We ran r2SCAN + spin-orbit coupling on CrZnO<sub>3</sub> (space group C2/c) and found that its spin magnetization μ₀M is 0.44 T.
We ran r2SCAN + spin-orbit coupling on ScTi3Co4 (space group P4/mmm) and found that its spin magnetization μ₀M is 0.30 T.
When TiCrCo (space group Amm2) is calculated with r2SCAN + spin-orbit coupling, the spin magnetization μ₀M is 0.19 T.
When Al<sub>4</sub>Mn<sub>5</sub>V (space group P4/mmm) is calculated with r2SCAN + spin-orbit coupling, the spin magnetization μ₀M is 1.19 T.
When VTaF<sub>6</sub> (space group R-3m) is calculated with r2SCAN + spin-orbit coupling, the spin magnetization μ₀M is 0.18 T.
When CrNi8Ir2 (space group C2/m) is calculated with r2SCAN + spin-orbit coupling, the spin magnetization μ₀M is 0.17 T.
When Cu<sub>3</sub>MnSe<sub>4</sub>O<sub>12</sub> (space group P-1) is calculated with r2SCAN + spin-orbit coupling, the spin magnetization μ₀M is 0.10 T.
When CrPtGeO<sub>6</sub> (space group P4<sub>2</sub>nm) is calculated with r2SCAN + spin-orbit coupling, the spin magnetization μ₀M is 0.26 T.
When Ni<sub>14</sub>MnSb (space group P4/mmm) is calculated with r2SCAN + spin-orbit coupling, the spin magnetization μ₀M is 0.79 T.
When Pt<sub>6</sub>Ni<sub>6</sub>Y (space group Immm) is calculated with r2SCAN + spin-orbit coupling, the spin magnetization μ₀M is 0.40 T.
We ran r2SCAN + spin-orbit coupling on CoIn (space group P6/mmm) and found that its spin magnetization μ₀M is 0.54 T.
When VS2 (space group C2/m) is calculated with r2SCAN + spin-orbit coupling, the spin magnetization μ₀M is 0.21 T.